We ran DFT (r2SCAN) on Zr2Ta3Fe [#166] and found that its Neel temperature is 303 K, its mean field temperature is 393 K, its magnon bandwidth is 154 meV and its slowest magnon speed is 41 km/s.
We ran DFT (r2SCAN) on MgNi5P2 [#71] and found that its elastic constant (C44) is 61.3 GPa, its elastic constant (C55) is 86.0 GPa and its elastic constant (C66) is 76.4 GPa.
When ordered In0.5Ga0.5P0.75As0.25 [#156] is calculated with PET-MAD-S 1.6 (machine-learned potential), the lowest optical phonon at the zone centre (negative if imaginary) is 46.43 cm⁻¹.
When Ca3Pt2Au [#65] is calculated with DFT (r2SCAN), the volume is 21.7 Å³/atom.
When Sc3CuAu2 [P4/mmm] is calculated with DFT (r2SCAN), the reflectance (450 nm) is 28 %, the reflectance (550 nm) is 32 %, the reflectance (633 nm) is 49 % and the reflectance (650 nm) is 52 %.
When LaRhIrAl5 [Imm2] is calculated with DFT (r2SCAN), the field gradient Vzz (La) is 16.2 ×10²¹ V/m², the field gradient's asymmetry (La) is 0.22, the quadrupole coupling size (La) is 80.7 MHz, the highest NQR line (La) is 17.2 MHz and the field gradient Vzz (Rh) is 1.30 ×10²¹ V/m².
When Cs2K2ZnBi2 [R-3m] is calculated with hybrid DFT (HSE06), the theoretical least direct gap is 1.30 eV, the theoretical band gap with spin-orbit coupling is 0.82 eV and the theoretical least direct gap with spin-orbit coupling is 0.84 eV.
We ran r2SCAN+rVV10 on TlCeTe2 [#166] and found that its electrons per atom (filled shells, Te 5s) is 1.7, its band centre from the valence band top (filled shells, Te 5s) is -10.63 eV, its electrons per atom (filled shells, Te 5p) is 4.5 and its band centre from the valence band top (filled shells, Te 5p) is -2.14 eV.
We ran r2SCAN+SOC on HfCuAl [Immm] and found that its density of states within about 0.2 eV of the Fermi level is 0.643 states/eV per atom.
When Co2PtGa3 [#123] is calculated with DFT (r2SCAN), the density of states within about 0.4 eV of the Fermi level is 0.361 states/eV per atom.
When titanium tetrachloride (TiCl4) [#121] is calculated with vdW-DF-cx, the lowest optical phonon at the zone centre (negative if imaginary) is 61.81 cm⁻¹.
We ran r2SCAN+rVV10 shifted to the HSE06 gap on ordered Ba0.8Ca0.2S [#166] and found that its onset of direct absorption at 1 per μm is 3.31 eV, its theoretical onset above band gap is 0.29 eV, its onset of direct absorption at 10 per μm is 3.50 eV, its direct absorption at 589 nm is 0.00 per μm and its efficiency of an ideal solar cell 0.5 μm thick by direct absorption is 2.0 %.
We ran r2SCAN+rVV10 on the (11-20) surface of HgAs2O6 [P-31m] and found that its surface energy is 0.93 J/m2.
When La2Rh5InSi2 [#127] is calculated with DFT (r2SCAN), the plasma frequency is 3.53 eV, the rms Fermi velocity is 5.78 ×10⁵ m/s, the resistivity times mean free path is 23.7 ×10⁻¹⁶ Ω m², the lowest plasma frequency is 2.12 eV, the highest plasma frequency is 5.33 eV and the resistivity times mean free path along best axis is 10.9 ×10⁻¹⁶ Ω m².
When the (110) face of CuAuSn [#139] (outermost layer half a layer of Cu, subsurface AuSn) is calculated with DFT (r2SCAN), the outer atoms move out from slab middle (Cu) is -0.57 Å.
We ran DFT (PBEsol) on the (210) surface of Ta3Si [P42/n] and found that its surface energy is 2.85 J/m2.
When C17H12O3S [P21] is calculated with r2SCAN+rVV10, the formation energy is -0.14 eV/atom.
We ran DFT (r2SCAN) on La8CoNi2Ru [#10] and found that its formation energy is -0.14 eV/atom.
When PtCoNiSi6 [#44] is calculated with DFT (r2SCAN), the density of states within about 0.2 eV of the Fermi level is 0.135 states/eV per atom.
We ran r2SCAN+D3(BJ)-ATM on Cs3La3Te5S [#8] (remark: doubtful: it includes the strain energy of another functional's geometry) and found that its energy of mixing from CsLaTe2 and CsLaS2 in the R3m structure is 10.27 meV/atom.
We ran DFT (r2SCAN) on SrPd5Sn2 [#71] and found that its states at the Fermi level is 0.48 per eV per atom.
When Y2IrAlH12 [#122] is calculated with Meep, on r2SCAN with the gap of HSE06, the wire-grid extinction ratio at 193 nm is 32.5 dB and the wire-grid transmittance at 193 nm is 26 %.
We ran r2SCAN+rVV10 on CoSeCl [#156] and found that its energy above hull is 73 meV/atom, its cohesive energy is 3.65 eV/atom and its density is 5.06 g/cm³.
When YbNi5Si3 [Pnma] is calculated with DFT (r2SCAN), the theoretical band gap is 0.00 eV.